Calculated properties

Q: What does phonons at Γ and the response to a field (r2SCAN) give for La3BiS6 (space group R-3)?
A: The ε_static as supplied to AMSET is 18.1 and the effective phonon energy for polar optical scattering is 34 meV.

Task: estimate the phonons at Γ and the response to a field (r2SCAN+rVV10) result for Sr2SbI (space group R-3m) (temperature: 900, bands: hse06, carriers: electrons, doping: 19).
Answer: ε_static as supplied to AMSET 10.9 and effective phonon energy for polar optical scattering 17 meV

Task: estimate the phonons at Γ and the response to a field (r2SCAN) result for Ag2ZnGeTe4 (space group I-4) (temperature: 300, bands: hse06, carriers: electrons, doping: 19).
Answer: ε_static as supplied to AMSET 13.9 and effective phonon energy for polar optical scattering 19 meV

Q: What does phonons at Γ and the response to a field (r2SCAN+rVV10) give for PbSb2Te4 (space group R-3m) (temperature: 600, bands: hse06, carriers: holes, doping: 19)?
A: The ε_static as supplied to AMSET is 156.3 and the effective phonon energy for polar optical scattering is 17 meV.

Q: What does phonons at Γ and the response to a field (r2SCAN) give for Sr3AlO4F (space group I4/mcm)?
A: The ε_static as supplied to AMSET is 17.1 and the effective phonon energy for polar optical scattering is 46 meV.

Q: What does phonons at Γ and the response to a field (r2SCAN+rVV10) give for HfSe2 (space group P-3m1) (temperature: 600, bands: hse06, carriers: holes, doping: 19)?
A: The ε_static as supplied to AMSET is 31.3 and the effective phonon energy for polar optical scattering is 26 meV.

Task: estimate the phonons at Γ and the response to a field (r2SCAN+rVV10) result for NaMg4P3 (space group R-3m).
Answer: ε_static as supplied to AMSET 14.7 and effective phonon energy for polar optical scattering 35 meV

Task: estimate the phonons at Γ and the response to a field (r2SCAN+U) result for Ca2W3O8 (space group Cm).
Answer: ε_static as supplied to AMSET 13.2 and effective phonon energy for polar optical scattering 66 meV

Task: estimate the phonons at Γ and the response to a field (r2SCAN+rVV10) result for ordered In0.875Al0.125P (space group F-43m).
Answer: ε_static as supplied to AMSET 12.0 and effective phonon energy for polar optical scattering 43 meV

Task: estimate the phonons at Γ and the response to a field (r2SCAN) result for Cu2ZnSiTe3S (space group Cm).
Answer: ε_static as supplied to AMSET 12.1 and effective phonon energy for polar optical scattering 27 meV

Task: estimate the phonons at Γ and the response to a field (r2SCAN+rVV10) result for Al4Bi3As (space group P-43m) (temperature: 900, bands: hse06, carriers: electrons, doping: 19).
Answer: ε_static as supplied to AMSET 15.0 and effective phonon energy for polar optical scattering 31 meV

Task: estimate the phonons at Γ and the response to a field (r2SCAN) result for silver indium disulfide (space group Pna21).
Answer: ε_static as supplied to AMSET 9.4 and effective phonon energy for polar optical scattering 33 meV

Q: What does phonons at Γ and the response to a field (r2SCAN) give for ordered ZnGe0.5Si0.5N2 (space group P21)?
A: The ε_static as supplied to AMSET is 9.7 and the effective phonon energy for polar optical scattering is 84 meV.

Task: estimate the phonons at Γ and the response to a field (r2SCAN) result for Te8S (space group C2) (temperature: 600, bands: hse06, carriers: holes, doping: 19).
Answer: ε_static as supplied to AMSET 21.8 and effective phonon energy for polar optical scattering 12 meV